Simulation summary

Bi2MgPtO6 (space group P21/c), T = 300 K / r2SCAN meta-GGA / lattice thermal conductivity (a) 5.1 W/(m K) / lattice thermal conductivity (b) 3.4 W/(m K) / lattice thermal conductivity (c) 4.5 W/(m K)
BaNb2O6 (space group Pbam), T = 300 K / r2SCAN meta-GGA / lattice thermal conductivity 3.6 W/(m K) / isotopically pure lattice thermal conductivity 3.6 W/(m K) / lattice thermal conductivity in 100 nm grains 3.2 W/(m K) / lattice thermal diffusivity 1.6 mm²/s / isochoric heat capacity 2.32 MJ/(m³ K) / heat capacity weighted anharmonic linewidth percent of frequency 3.9
SrAl2Sb2O7 (space group R32), at 300 K / r2SCAN meta-GGA / lattice thermal conductivity 4.0 W/(m K) / isotopically pure lattice thermal conductivity 4.0 W/(m K) / lattice thermal conductivity in 100 nm grains 2.8 W/(m K) / lattice thermal diffusivity 2.1 mm²/s / isochoric heat capacity 1.89 MJ/(m³ K) / heat capacity weighted anharmonic linewidth percent of frequency 1.7
LiNi2P3O10 (space group P21/m), at 600 K / r²SCAN+U / lattice thermal conductivity (a) 2.9 W/(m K) / lattice thermal conductivity (b) 2.6 W/(m K) / lattice thermal conductivity (c) 3.3 W/(m K)